First-principles data

Formula  Space group  System  Theory  Formation energy [eV]
Ge2Si5C  P3m1  neutral C-on-Si antisite (site 4 of 5), 32-atom cell, from the pure elements  r²SCAN  1.19